{"compound": "GaTa3N", "space_group": "Cmcm", "method": "DFT (r2SCAN)", "absorption of a small sphere in water (400 to 700 nm) [μm²/μm³]": 12, "absorption of a small sphere in water (700 to 1350 nm) [μm²/μm³]": 4.3}
{"compound": "Pd2TiTa", "space_group": "P4mm", "method": "DFT (PBEsol)", "elastic constant C13 [GPa]": 162.8, "elastic constant C33 [GPa]": 244.8, "elastic constant C44 [GPa]": 111.9, "Poisson's ratio (Hill average)": 0.334, "longitudinal speed of sound in a polycrystal [km/s]": 4.976, "transverse speed of sound in a polycrystal [km/s]": 2.487}
{"compound": "RbPO3", "space_group": "P2_1/c", "method": "hybrid DFT (HSE06)", "calculated least direct gap [eV]": 7.14, "calculated band gap with spin-orbit coupling [eV]": 7.14}
{"compound": "Re3MoC2", "space_group": "P-6m2", "method": "DFT (r2SCAN)", "density [g/cm³]": 16.09, "cohesive energy [eV/atom]": 7.34, "states at Fermi level [per eV per atom]": 0.26}
{"compound": "Ga2Sc", "space_group": "I4_1/amd", "method": "DFT (r2SCAN)", "interband ε2 (0.5 eV)": 98, "interband ε2 (0.75 eV)": 62, "interband ε2 (1 eV)": 47, "interband ε2 (1.25 eV)": 35, "interband ε2 (1.5 eV)": 26, "interband ε2 (2 eV)": 29}
{"compound": "Ba3IrZn", "space_group": "P21/m", "method": "r2SCAN+rVV10", "permittivity at 633 nm (ε1)": 1.7, "permittivity at 633 nm (ε2)": 12}
{"compound": "Rh3CeB", "space_group": "Pm-3m", "method": "DFT (r2SCAN)", "nearest neighbours (Rh–B) [Å]": 2.10, "nearest neighbours (Ce–Rh) [Å]": 2.98}
{"compound": "GaAuCa", "space_group": "P-6m2", "method": "DFT (r2SCAN)", "states at Fermi level with spin-orbit coupling [per eV per atom]": 0.42}
{"compound": "AlN", "system": "Na interstitial, in the growth that favours it most", "method": "r2SCAN with HSE06 band edges", "remark": "further charges may be stable", "formation energy with Fermi level at valence band top (charge +1) [eV]": 1.81}
{"compound": "hcp Pd", "space_group": "P63/mmc", "method": "r2SCAN + SOC", "orbital moments (spins along c, Pd) [μB]": 0.055, "orbital moments (spins along a, Pd) [μB]": 0.056}
{"compound": "Ba2H3I", "space_group": "P-3m1", "system": "(0001)-oriented surface, terminated by a half layer of I, with Ba beneath", "method": "DFT (r2SCAN)", "surface energy [J/m2]": 0.38}
{"compound": "C12H6Li2O4", "space_group": "P21/c", "system": "F on O's site, site 4e at 0.1 0.67 0.57", "method": "r2SCAN+rVV10 with HSE06 band edges", "remark": "further charges may be stable", "unpaired electrons (charge +1)": 0.00, "unpaired electrons (charge 0)": 1}
{"compound": "MgTeO3", "space_group": "Pnma", "method": "DFT (r2SCAN)", "formation energy [eV/atom]": -1.85}
{"compound": "La2SrSe4", "space_group": "I-42d", "system": "hole carriers", "method": "r2SCAN + SOC", "highest power factor over relaxation time (with a coefficient of at least 100 microvolt per K, 300 K) [×10¹⁰ W/(m K² s)]": 9.8}
{"compound": "ScYP", "space_group": "I4/mmm", "method": "DFT (r2SCAN)", "mean interband ε2 from 800 to 2500 nm": 16}
{"compound": "W2HfO8", "space_group": "P-3m1", "system": "-1% biaxial strain in the (0001) plane", "method": "rev-vdW-DF2", "lattice constant a [Å]": 5.850, "lattice constant c [Å]": 6.060, "density [g/cm³]": 6.233, "mean distance to the nearest neighbour [Å]": 1.808, "shortest distance from O to its first shell of neighbours [Å]": 1.746, "longest distance from O to its first shell of neighbours [Å]": 1.809}
{"compound": "ErNb6Sn5", "space_group": "R-3m", "method": "DFT (r2SCAN)", "electrons per atom (filled shells, Er 5d)": 2.2, "band centre from the Fermi level (filled shells, Er 5d) [eV]": -2.14, "electrons per atom (filled shells, Nb 4d)": 4.3, "band centre from the Fermi level (filled shells, Nb 4d) [eV]": -1.98, "electrons per atom (filled shells, Sn 5s)": 1.3, "band centre from the Fermi level (filled shells, Sn 5s) [eV]": -7.80}
{"compound": "Cr2AcCaO8", "space_group": "I-4m2", "method": "r2SCAN+U", "formation energy [eV/atom]": -2.60}
{"compound": "LiN3", "space_group": "R-3m", "experiment": "LiN3 (C2/m): formation enthalpy 2.6 kcal/mol, or 0.0282 eV/atom (298 K)", "method": "WC", "formation energy [eV/atom]": -0.31}
{"compound": "Zn4C4PN7", "space_group": "P1", "method": "PET-OMAD-S (machine-learned potential)", "shear modulus (Hill average) [GPa]": 18.99, "Young's modulus (Hill average) [GPa]": 51.97, "highest zone-centre vibration of the computed cell [cm⁻¹]": 2086, "energy of mixing from ZnCN2 and ZnCP2 in the I-42d structure [meV/atom]": 18.50, "Poisson's ratio (Hill average)": 0.368, "longitudinal speed of sound in a polycrystal [km/s]": 5.298}
{"compound": "Mn2ZnSe4", "space_group": "Fd-3m", "method": "DFT (r2SCAN)", "shear modulus [GPa]": 18.5, "Young's modulus [GPa]": 51.0, "Poisson ratio": 0.38, "density [g/cm³]": 5.39, "hydrostatic bulk modulus [GPa]": 68.4, "universal anisotropy index": 3.6}
{"compound": "InAu2BaGe", "space_group": "P4/nmm", "method": "DFT (r2SCAN)", "quadrupole coupling size (In) [MHz]": 48.4, "highest NQR line (In) [MHz]": 8.07, "field gradient Vzz (Ge) [×10²¹ V/m²]": 1.89, "field gradient's asymmetry (Ge)": 0.00, "quadrupole coupling size (Ge) [MHz]": 8.96, "highest NQR line (Ge) [MHz]": 1.49}
{"compound": "trigonal Ta2N(10-10) on a monoclinic ZrSe3(001) substrate", "method": "r2SCAN+rVV10", "shortest distance across [Å]": 2.51, "interface dipole [eV]": -0.57}
{"compound": "LaAuGa3", "space_group": "I4mm", "method": "hybrid DFT (HSE06)", "density of states within about 0.2 eV of the Fermi level [states/eV per atom]": 0.231}
{"compound": "Ni4HfSc3", "space_group": "I4/mmm", "method": "DFT (r2SCAN)", "unscreened plasma energy of free electrons [eV]": 5.79, "least unscreened plasma energy over polarisations [eV]": 5.42, "lowest plasmon [eV]": 13.59, "sunlight absorbed by an opaque piece [%]": 42, "daylight through a 10 nm film [%]": 44, "width of hyperbolic range [eV]": 0.00}
{"compound": "NbCsB2O6", "space_group": "Pmn2_1", "method": "HSE06+D3", "formation energy [eV/atom]": -2.61}
{"compound": "AlAu2Cu4", "space_group": "I4/mmm", "method": "DFT (r2SCAN)", "states at the Fermi level per eV per atom of its element (Cu 3d)": 0.11, "states at the Fermi level per eV per atom of its element (Au 5d)": 0.10, "states at the Fermi level per eV per atom of its element (Al 3p)": 0.54}
{"compound": "AlNO4", "space_group": "P-1", "method": "r2SCAN+rVV10", "volume [Å³/atom]": 11.3}
{"compound": "Li2ThSnSe4", "space_group": "P2/m", "system": "-2% biaxial strain in the (001) plane", "method": "DFT (r2SCAN)", "lowest optical phonon at the zone centre (negative if imaginary) [cm⁻¹]": 33.79}
{"compound": "GaV2O6", "space_group": "C2/m", "method": "PBEsol+DMFT", "largest lasting moment of a d shell in the paramagnet [μB]": 0.394, "largest instantaneous moment of a d shell [μB]": 1.494, "mass enhancement of the quasiparticles": 1.615}
{"compound": "Cu4AgHf", "space_group": "F-43m", "method": "MACE-MPA-0 (machine-learned potential)", "volume [Å³/atom]": 14.1}
{"compound": "ordered In0.875Al0.125As", "space_group": "F-43m", "system": "As self-interstitial, in the growth that favours it most", "method": "r2SCAN+rVV10 with HSE06 band edges", "formation energy with Fermi level at valence band top (charge +3) [eV]": 2.16, "formation energy with Fermi level at valence band top (charge +2) [eV]": 2.18, "formation energy with Fermi level at valence band top (charge +1) [eV]": 2.25, "formation energy with Fermi level at valence band top (charge 0) [eV]": 2.49, "formation energy with Fermi level at valence band top (charge -1) [eV]": 3.40}